First-principles data

Zn3S2Te (I-4m2) was studied in LDA, where its lowest optical phonon at the zone centre (negative if imaginary) equals 58.87 cm⁻¹.
Within HSE03, ordered BaS0.25Se0.75 (#123) is found to have a lowest optical phonon at the zone centre (negative if imaginary) of 40.48 cm⁻¹.
Within HISS, TaCuGe (#194) is found to have a lowest optical phonon at the zone centre (negative if imaginary) of 79.45 cm⁻¹.
Ag2Te2Se (C2/m) (+2.4% shear strain between [100] and [010]) was studied in HSE06, where its lowest optical phonon at the zone centre (negative if imaginary) equals 37.37 cm⁻¹.
CsScTe2 (#194) was studied in r2SCAN, where its lowest optical phonon at the zone centre (negative if imaginary) equals 31.02 cm⁻¹, its mean electronic relative permittivity equals 6.926 and its long-wavelength refractive index (mean over directions) equals 2.632.
Cu4CdHgCl8 (#38) was studied in PET-OMat-S (machine-learned potential), where its lowest optical phonon at the zone centre (negative if imaginary) equals 20.52 cm⁻¹.
Within HSE06, Na2Li2CaP2 (#166) (with the lattice vectors of Na2Li2SrP2) is found to have a lowest optical phonon at the zone centre (negative if imaginary) of 120.9 cm⁻¹.
Mo3Ru2Cu3 (#38) was studied in PBEsol, where its lowest optical phonon at the zone centre (negative if imaginary) equals 77.44 cm⁻¹.
LiZrRhSn (#216) was studied in SevenNet-l3i5 (machine-learned potential), where its lowest optical phonon at the zone centre (negative if imaginary) equals 136.1 cm⁻¹.
Within PBEsol, Sn4Se5 (#87) is found to have a lowest optical phonon at the zone centre (negative if imaginary) of 37.21 cm⁻¹.
TaCo2Cu (#123) was studied in SevenNet-l3i5 (machine-learned potential), where its lowest optical phonon at the zone centre (negative if imaginary) equals 110.1 cm⁻¹.
Within MACE-MPA-0+D3(BJ) (machine-learned potential), H2InCl5 (#1) is found to have a lowest optical phonon at the zone centre (negative if imaginary) of 40.19 cm⁻¹.